Simulation summary

r2SCAN with HSE06 band edges run on sinnerite (Cu6As4S9), Cu vacancy (V_{Cu}), Wyckoff 1a (0, 0, 0), at the chemical potential limit that most favors the defect finished: E_f(q = 0, E_F = E_VBM) = 0.51 eV, E_f(q = -1, E_F = E_VBM) = 0.54 eV
r2SCAN with HSE06 band edges run on CaSnO3 [Pnma], Sb on Sn's site, in the growth that favours it most (remark: further charges may be stable) finished: E_f(q = +1, E_F = E_VBM) = -3.26 eV, E_f(q = -1, E_F = E_VBM) = 5.42 eV
r2SCAN with HSE06 band edges run on orthorhombic YBO2Se [Cmc21], Be substitutional on B (Be_{B}), at the defect's most favorable μ limit finished: E_f(q = +1, E_F = E_VBM) = 2.88 eV, E_f(q = 0, E_F = E_VBM) = 2.38 eV, E_f(q = -1, E_F = E_VBM) = 2.50 eV
r2SCAN with HSE06 band edges run on Al2GeSe [I-42d], V on Al's site, in the growth that favours it most finished: E_f(q = +2, E_F = E_VBM) = 2.54 eV, E_f(q = +1, E_F = E_VBM) = 2.20 eV, E_f(q = 0, E_F = E_VBM) = 2.39 eV, E_f(q = -1, E_F = E_VBM) = 3.94 eV, E_f(q = -2, E_F = E_VBM) = 6.24 eV
r2SCAN with HSE06 band edges run on monoclinic calcium niobium oxide (Ca4Nb2O9) [P21/c], La substitutional on Ca (La_{Ca}), at (0.29, 0.5, 0.77), Wyckoff 4e, for the growth condition that minimizes the defect's E_f (remark: further charges may be stable) finished: E_f(q = +1, E_F = E_VBM) = -4.01 eV, E_f(q = 0, E_F = E_VBM) = 0.32 eV
r2SCAN with HSE06 band edges run on hexagonal yttrium scandium oxide (YScO3) [P63cm], Y antisite on the Sc site (Y_{Sc}), at the defect's most favorable μ limit (remark: further charges may be stable) finished: E_f(q = 0, E_F = E_VBM) = 0.42 eV
r2SCAN with HSE06 band edges run on orthorhombic zinc beryllium sulfide (ZnBe2S3) [Fdd2], Al substitutional on Zn (Al_{Zn}), at the defect's most favorable μ limit (remark: further charges may be stable) finished: E_f(q = +1, E_F = E_VBM) = -2.08 eV, E_f(q = -1, E_F = E_VBM) = 5.45 eV
r2SCAN with HSE06 band edges run on monoclinic Cu2MgSiSeS3 [Cm], N substitutional on Se (N_{Se}), at the defect's most favorable μ limit (remark: further charges may be stable) finished: E_f(q = 0, E_F = E_VBM) = 2.61 eV, E_f(q = -1, E_F = E_VBM) = 3.23 eV
r2SCAN+rVV10 with HSE06 band edges run on tetragonal ordered Mg0.25Cd0.25Zn0.5Te [I-42m], Cd vacancy (V_{Cd}), at the defect's most favorable μ limit finished: E_f(q = +3, E_F = E_VBM) = 2.04 eV, E_f(q = 0, E_F = E_VBM) = 2.07 eV, E_f(q = -1, E_F = E_VBM) = 2.27 eV, E_f(q = -2, E_F = E_VBM) = 3.22 eV
r2SCAN with HSE06 band edges run on monoclinic TaON [C2/m], F substitutional on O (F_{O}), 4i site at (0.14, 0, 0.51), under the growth conditions most favorable for the defect (remark: further charges may be stable) finished: E_f(q = +1, E_F = E_VBM) = -2.52 eV, E_f(q = 0, E_F = E_VBM) = 0.84 eV
r2SCAN with HSE06 band edges run on orthorhombic lithium cadmium tin sulfide (Li2CdSnS4) [Pmn21], H at an interstitial site (H_{i}), at the defect's most favorable μ limit finished: E_f(q = +1, E_F = E_VBM) = -0.40 eV, E_f(q = -1, E_F = E_VBM) = 4.44 eV
r2SCAN with HSE06 band edges run on SrSc2O4 [Pnma], Sc on Sr's site, in the growth that favours it most (remark: further charges may be stable) finished: E_f(q = +1, E_F = E_VBM) = -2.96 eV
r2SCAN with HSE06 band edges run on HoTaO4 [C2/c], Tb on Ho's site, in the growth that favours it most finished: E_f(q = 0, E_F = E_VBM) = -0.03 eV
r2SCAN with HSE06 band edges run on rhombohedral rubidium platinum sulfide (RbPt2S3) [R-3m], Cl substitutional on S (Cl_{S}), at the defect's most favorable μ limit finished: E_f(q = +1, E_F = E_VBM) = 1.10 eV, E_f(q = 0, E_F = E_VBM) = 2.29 eV, E_f(q = -1, E_F = E_VBM) = 4.13 eV
r2SCAN+rVV10 with HSE06 band edges run on monoclinic bismuth selenide (BiSe2) [C2/m], O substitutional on Se (O_{Se}), 4i site at (0.31, 0, 0.38), under the growth conditions most favorable for the defect finished: E_f(q = +2, E_F = E_VBM) = 1.43 eV, E_f(q = 0, E_F = E_VBM) = 0.68 eV, E_f(q = -2, E_F = E_VBM) = 2.61 eV
r2SCAN with HSE06 band edges run on orthorhombic cesium sodium titanium oxide (CsNaTiO3) [Cmcm], Ti antisite on the Na site (Ti_{Na}), at the defect's most favorable μ limit finished: E_f(q = +3, E_F = E_VBM) = -8.93 eV, E_f(q = +2, E_F = E_VBM) = -5.83 eV, E_f(q = +1, E_F = E_VBM) = -1.97 eV, E_f(q = 0, E_F = E_VBM) = 2.37 eV, E_f(q = -1, E_F = E_VBM) = 7.11 eV
r2SCAN with HSE06 band edges run on orthorhombic MgB12C2, N substitutional on C (N_{C}), at the defect's most favorable μ limit finished: E_f(q = +1, E_F = E_VBM) = 0.53 eV, E_f(q = 0, E_F = E_VBM) = 2.20 eV, E_f(q = -1, E_F = E_VBM) = 4.83 eV
r2SCAN with HSE06 band edges run on orthorhombic strontium magnesium silicide (SrMgSi) [Pnma], Mg vacancy (V_{Mg}), at the defect's most favorable μ limit finished: E_f(q = +2, E_F = E_VBM) = 2.14 eV, E_f(q = 0, E_F = E_VBM) = 1.61 eV, E_f(q = -1, E_F = E_VBM) = 1.62 eV, E_f(q = -2, E_F = E_VBM) = 1.65 eV
r2SCAN with HSE06 band edges run on triclinic MgMoO4·H2O [P-1], interstitial H (H_{i}), at the defect's most favorable μ limit finished: E_f(q = +1, E_F = E_VBM) = -2.38 eV, E_f(q = 0, E_F = E_VBM) = 1.86 eV, E_f(q = -1, E_F = E_VBM) = 6.75 eV
r2SCAN with HSE06 band edges run on Hf3ZrO8 [P1], Nd on Zr's site, in the growth that favours it most finished: E_f(q = +1, E_F = E_VBM) = 2.10 eV, E_f(q = 0, E_F = E_VBM) = 2.20 eV, E_f(q = -1, E_F = E_VBM) = 3.07 eV
r2SCAN with HSE06 band edges run on BeSnP2 [I-42d], interstitial Sn, in the growth that favours it most finished: E_f(q = +1, E_F = E_VBM) = 4.27 eV, E_f(q = 0, E_F = E_VBM) = 4.40 eV
r2SCAN with HSE06 band edges run on monoclinic bismuth titanium oxide (Bi2Ti2O7) [C2/m], Cl substitutional on O (Cl_{O}), lattice site 8j, frac. coords. 0.23 0.33 0.74, grown under conditions where the defect forms most readily (remark: further charges may be stable) finished: E_f(q = +1, E_F = E_VBM) = -0.94 eV, E_f(q = 0, E_F = E_VBM) = 2.06 eV
r2SCAN+rVV10 with HSE06 band edges run on tetragonal ordered CdSn0.5Si0.5As2 [I-4], Si vacancy (V_{Si}), at the defect's most favorable μ limit finished: E_f(q = +2, E_F = E_VBM) = 1.26 eV, E_f(q = +1, E_F = E_VBM) = 1.44 eV, E_f(q = 0, E_F = E_VBM) = 1.34 eV, E_f(q = -1, E_F = E_VBM) = 2.47 eV, E_f(q = -2, E_F = E_VBM) = 3.53 eV, E_f(q = -3, E_F = E_VBM) = 4.81 eV
r2SCAN with HSE06 band edges run on Ruddlesden–Popper Nd2Ti2O5S2, N substitutional on O (N_{O}), 8g (0, 0.5, 0.1), in the defect's most favourable growth limit finished: E_f(q = +1, E_F = E_VBM) = 2.81 eV, E_f(q = 0, E_F = E_VBM) = 2.34 eV, E_f(q = -1, E_F = E_VBM) = 2.34 eV